Calculated properties

Zn3Pt2Ba (#12) by r2SCAN => field gradient Vzz (Ba) -8.19 ×10²¹ V/m², field gradient's asymmetry (Ba) 0.51, quadrupole coupling size (Ba) 46.7 MHz, highest NQR line (Ba) 24.4 MHz
SnCo2YC (#63) by r2SCAN => field gradient Vzz (Sn) 8.00 ×10²¹ V/m², field gradient's asymmetry (Sn) 0.20, field gradient Vzz (C) -3.43 ×10²¹ V/m², field gradient's asymmetry (C) 0.29
C10H6Br4Cl2CoN2 (#117) by r2SCAN+rVV10 => field gradient Vzz (Co) 10.7 ×10²¹ V/m², field gradient's asymmetry (Co) 0.49, quadrupole coupling size (Co) 109 MHz, highest NQR line (Co) 22.7 MHz, field gradient Vzz (N) -6.73 ×10²¹ V/m², field gradient's asymmetry (N) 0.19
SnCr2GeO8 (#12) by r2SCAN+U => field gradient Vzz (Cr) -6.12 ×10²¹ V/m², field gradient's asymmetry (Cr) 0.66, quadrupole coupling size (Cr) 22.2 MHz, highest NQR line (Cr) 11.9 MHz, field gradient Vzz (Sn) 6.90 ×10²¹ V/m², field gradient's asymmetry (Sn) 0.88
YGe3 (#63) by r2SCAN => field gradient Vzz (Y) -2.55 ×10²¹ V/m², field gradient's asymmetry (Y) 0.09
In3Ca7O2 (#65) by r2SCAN => field gradient Vzz (O) 1.01 ×10²¹ V/m², field gradient's asymmetry (O) 0.11, quadrupole coupling size (O) 0.624 MHz, highest NQR line (O) 0.187 MHz
RuZnSr2O6 (#14) by r2SCAN => field gradient Vzz (Sr) -3.02 ×10²¹ V/m², field gradient's asymmetry (Sr) 0.66, quadrupole coupling size (Sr) 22.3 MHz, highest NQR line (Sr) 3.58 MHz, field gradient Vzz (Zn) 0.32 ×10²¹ V/m², field gradient's asymmetry (Zn) 0.24
Cs5AsS4Br2 (#38) by r2SCAN+rVV10 => field gradient Vzz (As) -0.62 ×10²¹ V/m², field gradient's asymmetry (As) 0.93, quadrupole coupling size (As) 4.68 MHz, highest NQR line (As) 2.66 MHz, field gradient Vzz (Br) -3.84 ×10²¹ V/m², field gradient's asymmetry (Br) 0.11